Q: What does HSE06, on r2SCAN+rVV10's cells give for K3AgBr4 [Pm-3m]?
A: The HSE06 gap's slope with pressure is -25.6 meV per GPa.